Crystal & Space group & Case & measured & Functional & Result \\
\hline
Br1 Cs1 I1 & I4/mmm, tetragonal & - & - & r2SCAN, harmonic, at constant volume & harmonic heat capacity at 298 K by r2SCAN 74.1 J/(mol K) \\
C1 Ge2 Si1 & P-4m2, tetragonal & - & - & PBEsol & lowest optical phonon at the zone centre (negative if imaginary) 120.8 cm⁻¹; mean linear thermal expansion coefficient at 300 K 4.560 10⁻⁶/K; mean Grüneisen parameter at 300 K 0.741; heat capacity at constant pressure at 300 K 80.36 J/(mol K); entropy at 298.15 K 86.44 J/(mol K) \\
Al1 As2 B1 & R3m, rhombohedral & - & - & PBEsol & lowest optical phonon at the zone centre (negative if imaginary) 85.12 cm⁻¹; mean linear thermal expansion coefficient at 300 K 5.214 10⁻⁶/K; thermal expansion coefficient across the c axis at 300 K 6.225 10⁻⁶/K; thermal expansion coefficient along the c axis at 300 K 3.194 10⁻⁶/K; mean Grüneisen parameter at 300 K 0.747; heat capacity at constant pressure at 300 K 82.08 J/(mol K) \\
B2 YAu & Pm-3m & - & - & PBEsol & mean linear thermal expansion coefficient at 300 K 13.59 10⁻⁶/K; mean Grüneisen parameter at 300 K 2.118; heat capacity at constant pressure at 300 K 51.16 J/(mol K); entropy at 298.15 K 101.58 J/(mol K) \\
Li1 Sn3 & Pm-3m, cubic & - & - & a learned potential, harmonic, on a structure that the potential relaxed and DFT didn't & ratio of the lowest phonon gap's upper edge to its lower (1 if there is no gap) by a learned potential 1.53; zero-point energy by a learned potential 19.1 meV per atom; vibrational entropy at 298 K by a learned potential 187.2 J/(mol K) \\
MnFeCo & Pnma & - & - & PET-OMat, harmonic (on a structure that the potential relaxed and DFT didn't) & ratio of the lowest phonon gap's upper edge to its lower (1 if there is no gap) by a learned potential 1; zero-point energy by a learned potential 40.1 meV per atom; vibrational entropy at 298 K by a learned potential 78.6 J/(mol K); harmonic heat capacity at 298 K by a learned potential 68.1 J/(mol K) \\
hexagonal close-packed elemental magnesium (Mg) & - & - & linear thermal expansion coefficient = 24.8 10⁻⁶/K (hexagonal), linear thermal expansion coefficient = 25 10⁻⁶/K (hcp, in the basal plane, 293 K), linear thermal expansion coefficient = 26 10⁻⁶/K (along c, 293 K), Grüneisen parameter = 1.46 (293 K), heat capacity = 24.8 J/(mol K) (hcp, 293 K) & PET-OMAD-S (machine-learned potential) & lowest optical phonon at the zone centre (negative if imaginary) 127.1 cm⁻¹; mean linear thermal expansion coefficient at 300 K 27.08 10⁻⁶/K; thermal expansion coefficient across the c axis at 300 K 27.73 10⁻⁶/K; thermal expansion coefficient along the c axis at 300 K 25.79 10⁻⁶/K; mean Grüneisen parameter at 300 K 1.657; heat capacity at constant pressure at 300 K 24.44 J/(mol K) \\
As1 Sb3 Te3 & R3m, rhombohedral & - & - & PET-MAD, harmonic (on a structure that the potential relaxed and DFT didn't) & ratio of the lowest phonon gap's upper edge to its lower (1 if there is no gap) by a learned potential 1; zero-point energy by a learned potential 16.7 meV per atom; vibrational entropy at 298 K by a learned potential 337.4 J/(mol K); harmonic heat capacity at 298 K by a learned potential 171.5 J/(mol K) \\
Co1 Fe1 O4 & Cmmm, orthorhombic & - & - & PBEsol, harmonic & ratio of the lowest phonon gap's upper edge to its lower (1 if there is no gap) by PBEsol 1.13; zero-point energy by PBEsol 83.2 meV per atom; vibrational entropy at 298 K by PBEsol 78.6 J/(mol K) \\
Ca1 P2 Tc2 & I4/mmm, tetragonal & - & - & PET-OMat, harmonic (on a structure that the potential relaxed and DFT didn't) & ratio of the lowest phonon gap's upper edge to its lower (1 if there is no gap) by a learned potential 1.2; zero-point energy by a learned potential 43.3 meV per atom; vibrational entropy at 298 K by a learned potential 130.5 J/(mol K); harmonic heat capacity at 298 K by a learned potential 111.0 J/(mol K) \\
Na2MgGeO4 & Pc & element: Na & - & a learned potential, harmonic, at constant volume, on a structure that the potential relaxed and DFT didn't & harmonic heat capacity at 298 K by a learned potential 151.2 J/(mol K) \\
rock-salt SnSb & Fm-3m & - & SnSb (phase not stated): linear thermal expansion coefficient = 15.8 10⁻⁶/K (298 K) & PBE & mean linear thermal expansion coefficient at 300 K 20.16 10⁻⁶/K; mean Grüneisen parameter at 300 K 2.250; heat capacity at constant pressure at 300 K 51.92 J/(mol K); entropy at 298.15 K 99.76 J/(mol K) \\